DFT results

We ran HISS on HfTa5Mo4(101) surface [P4/mmm, tetragonal] (9.5 Å film) (remark: doubtful: it includes the strain energy of another functional's geometry) and found that its surface energy σ is 3.12 J/m2.